{"compound": "HfMnN2", "space_group": "P3m1", "method": "SCAN+rVV10", "remark": "doubtful: a missing or small moment may come from starting with too little spin, or none", "conventional cell volume (4 atoms) [Å³]": 43.01}
{"compound": "Rh12Sr2Ge7", "space_group": "P-6", "method": "r2SCAN", "unit-cell volume (Z = 1) [Å³]": 335.4}